We ran MS0 on ReTi₂Hf in Immm, no. 71 and found that its theoretical VBM–CBM gap is 0.00 eV.
When Al₂GaP₂Sb in I4̄m2, no. 119 (+3% biaxial strain in the (001) plane, other dimensions held) is calculated with HSE06, the theoretical VBM–CBM gap is 1.75 eV.
When Zn₅Se₃STe in Cm, no. 8 is calculated with PBEsol, the theoretical VBM–CBM gap is 0.93 eV.
We ran HSE06 on La2AgScTe5 in Cmc21 and found that its theoretical VBM–CBM gap is 0.67 eV.
We ran WC on PdIrLaSb₂ in P4/nmm, no. 129 and found that its theoretical VBM–CBM gap is 0.00 eV.
We ran HSE06 on a (100) slab of Al₆GaAg₂ in C2/m, no. 12 (12.7 Å film) and found that its theoretical VBM–CBM gap is 0.00 eV.
When LaEuMn2O6 in P4/mmm is calculated with HSE06, the theoretical VBM–CBM gap is 0.00 eV.
When AlFe₂Sb in P3m1, no. 156 is calculated with r²SCAN+rVV10, the theoretical VBM–CBM gap is 0.00 eV.
When SnPt₄U in F4̄3m, no. 216 is calculated with HSE06, the theoretical VBM–CBM gap is 0.00 eV.
When goslarite (ZnSO₄·7H₂O) is calculated with vdW-DF3-opt2, the theoretical VBM–CBM gap is 4.79 eV.
When a (001) slab of MgCaGe in Pnma, no. 62 (4.1 Å film) is calculated with r²SCAN+rVV10, the theoretical VBM–CBM gap is 0.44 eV.
We ran HSE06 on AgAl₂O₆P in C2/c, no. 15 and found that its theoretical VBM–CBM gap is 4.65 eV.
When GaTi₃Hf₃Sb₂ in P6̄2m, no. 189 is calculated with r2SCAN, the theoretical VBM–CBM gap is 0.00 eV.
When AuRhMg₄ in P4/mmm, no. 123 is calculated with PBEsol+DMFT, the theoretical VBM–CBM gap is 0.00 eV.
We ran HSE06 on C8H6N4O2 in P21/c and found that its theoretical VBM–CBM gap is 4.15 eV.
When Al₅Ni₂PtCo₂ in P4mm, no. 99 is calculated with WC, the theoretical VBM–CBM gap is 0.00 eV.
When Sn₂ZnBeAs₄ in I4̄, no. 82 is calculated with HSE06, the theoretical VBM–CBM gap is 1.15 eV.
When α-O (at 6 GPa) is calculated with r2SCAN, the theoretical VBM–CBM gap is 1.40 eV.
We ran HSE06 on a (100) slab of Cu₅Au₂Pd₄ in C2/m, no. 12 (19.2 Å film) and found that its theoretical VBM–CBM gap is 0.00 eV.
When SnPt₄Sr₂As₃ in P4̄m2, no. 115 is calculated with r2SCAN, the theoretical VBM–CBM gap is 0.00 eV.
We ran HSE06 on C₂₄H₃₈Br₂NiO₂P₂ in P1̄, no. 2 and found that its theoretical VBM–CBM gap is 3.60 eV.
We ran HSE06 on MgZrSc₂ in Pmmm, no. 47 and found that its theoretical VBM–CBM gap is 0.00 eV.
We ran OFR2 on Zr₆Ge₂N in P3̄1m, no. 162 and found that its theoretical VBM–CBM gap is 0.00 eV.
We ran TASK on CuLuS₂ in P3m1, no. 156 and found that its theoretical VBM–CBM gap is 2.11 eV.